Computed values

Si2S3O in No. 5; r²SCAN; cell volume 247.4 Å³; number of atoms in the cell 12
GaBP2 in P-3m1; PBEsol; cell volume 113.2 Å³; number of formula units Z 2